Simulation summary

DFT (r2SCAN) predicts that SrGeO3(010) [P-1] has an E_surf of 0.4 J m⁻².
PET-OMat-S (machine-learned potential) gives Zr3AlN(110) [Cmcm] (9.6 Å film) an E_surf of 1.8 J m⁻².
DFT (r2SCAN) gives CdSe(100) [Pa-3] an E_surf of 0.3 J m⁻².
DFT (r2SCAN) gives the (301) surface of AgTi2NbTe6 [C2/m] an E_surf of 0.2 J m⁻².
DFT (r2SCAN) predicts that NdRh2Ge2(100) [I4/mmm] (4.1 Å film) (remark: doubtful: it includes the strain energy of another functional's geometry) has an E_surf of 1.5 J m⁻².
DFT (r2SCAN) predicts that alpha-BaAlF5(110) has an E_surf of 0.4 J m⁻².
DFT (r2SCAN) gives cubic double perovskite Ba2MgReO6(100) (terminated by half a plane of Ba over O) an E_surf of 1.2 J m⁻².
r2SCAN+D3(BJ) gives TiMoCu(100) [P4/nmm] (7.8 Å film) an E_surf of 3.2 J m⁻².
hybrid DFT (HSE06) gives Hf3PtAl3Ge2(10-10) [P-62m] (5.9 Å film) (remark: doubtful: it includes the strain energy of another functional's geometry) an E_surf of 1.4 J m⁻².
r2SCAN+rVV10 predicts that BaAu2Sb2(111) [P21/m] has an E_surf of 0.7 J m⁻².
r2SCAN+rVV10 gives HgXe35(0001) [P-6m2] an E_surf of 0.1 J m⁻².
DFT (r2SCAN) gives V6MnGa(01-15) [R-3m] an E_surf of 2.5 J m⁻².
DFT (r2SCAN) predicts that Cd2InAsS2(132) [Pmn21] has an E_surf of 0.5 J m⁻².
DFT (r2SCAN) predicts that ZrNb3Mn6Fe2(0001) [P3m1] has an E_surf of 2.2 J m⁻².
DFT (r2SCAN) gives YAsS(100) [Pnma] (terminated by S over Y) an E_surf of 0.6 J m⁻².
r2SCAN+rVV10 predicts that Ba2BiTaO6(10-11) [R-3] has an E_surf of 0.9 J m⁻².